Calculated properties

Formula  Symmetry  System  Method  Result
Ga2Al4P3As3  P3m1  -  GFN1-xTB (tight binding)  lowest optical phonon at the zone centre (negative if imaginary) 37.87 cm⁻¹
Sc2ZrIn  P4/mmm  -1% biaxial strain in the (001) plane  PBEsol  theoretical band gap 0.0 eV
K3UBr6  P21/c  -  r2SCAN+U  formation energy -1.9 eV/atom
CaRh3SnSi  P-6m2  -  r2SCAN  field gradient Vzz (Sn) -11.5 ×10²¹ V/m²; field gradient's asymmetry (Sn) 0.00; field gradient Vzz (Si) -4.09 ×10²¹ V/m²; field gradient's asymmetry (Si) 0.00
K2Mg2AsP  P4mm  C_As  HSE06  transition level above valence band (+1/0) 0.21 eV; transition level below conduction band (+1/0) 2.06 eV; transition level above valence band (0/-1) 1.19 eV; transition level below conduction band (0/-1) 1.08 eV
Tl3AgTe2  P2_1/c  -  HSE06  theoretical least direct gap 1.14 eV; theoretical band gap with spin-orbit coupling 0.71 eV; theoretical least direct gap with spin-orbit coupling 0.84 eV
WNi12Zn3  P4/mmm  -  r2SCAN  elastic constant (C11) 285 GPa; elastic constant (C12) 173 GPa; elastic constant (C13) 174 GPa; elastic constant (C33) 270 GPa; elastic constant (C44) 138 GPa; elastic constant (C66) 134 GPa
FePd6Ag  P4/mmm  -  r2SCAN  states at the Fermi level 0.80 per eV per atom
TbNi4Si  Cmmm  -  r2SCAN  mean Bader charge (Tb) 1.59 e; mean Bader charge (Ni) -0.42 e; mean Bader charge (Si) 0.07 e
ZnWN2  R3m  -  HSE06  volume 10 Å³/atom
Yb2RuH6  Fm-3m  -  r2SCAN  electrons per atom (filled shells, Yb 5d) 1.5; band centre from the Fermi level (filled shells, Yb 5d) -5.49 eV; electrons per atom (filled shells, Yb 4f) 13.8; band centre from the Fermi level (filled shells, Yb 4f) -0.17 eV; electrons per atom (filled shells, Ru 4d) 7.5; band centre from the Fermi level (filled shells, Ru 4d) -3.97 eV
Co3Si  Fm-3m  -  r2SCAN  magnetisation 1.18 T; spin polarisation at Fermi level -53 %